Compound & Space group & Method & Remark & Result \\
\hline
tetragonal Cd$_{3}$Pt$_{4}$Hg & I4/mmm, no. 139 & HSE12 & - & unit cell volume (16 atoms) 274.0 Å³ \\
β-TaNO & P2$_{1}$/c, no. 14 & DFT-r2SCAN & - & cell volume V 128.0 Å³; number of atoms in the cell 12 \\
orthorhombic Al$_{3}$N$_{2}$As & Cmc2$_{1}$, no. 36 & DFT-HSE06 & - & cell volume V (Z = 4) 320.8 Å³ \\
orthorhombic CrSiTeO$_{8}$ & C222$_{1}$, no. 20 & r²SCAN+rVV10 & - & unit-cell volume 664.0 Å³; number of atoms in the cell 44 \\
monoclinic Mn$_{4}$S$_{5}$O$_{3}$ & Pm, no. 6 & PET-OMat-S (machine-learned potential) & not the ground state & unit-cell volume 194.3 Å³; number of atoms in the cell 12; volume per atom 16.19 Å³ \\
cubic Fr$_{2}$LiOs(CN)$_{6}$ & Fm-3m, no. 225 & r²SCAN+rVV10 & - & conventional cell volume (64 atoms) 1213 Å³; volume per atom 18.96 Å³ \\
cubic NiZnAs & F-43m, no. 216 & DFT-PBEsol & - & unit cell volume 175.3 Å³; number of atoms in the cell 12 \\
rhombohedral TiCu & R-3m, no. 166 & EAM (force field) & doubtful: it relaxed to a cell whose proportions differ from the given one's by over 8% & unit cell volume (hexagonal axes, Z = 3) 90.15 Å³ \\
CaPd3Bi2 & C2/m & DFT-r2SCAN & - & unit cell volume 526.1 Å³; number of formula units Z 4 \\
tetragonal Pt$_{2}$CuZn & I4/mmm, no. 139 & PET-OMAD-S (machine-learned potential) & - & conventional cell volume 108.5 Å³; number of atoms in the cell 8 \\
Ti4N & Pm-3m & MS-PBEl & - & cell volume V 72.67 Å³; number of atoms in the cell 5 \\
tetragonal GaTaO$_{4}$ (gallium tantalate) & I4$_{1}$md, no. 109 & r²SCAN+D3(BJ)-ATM & - & volume of the conventional unit cell (24 atoms) 259.2 Å³ \\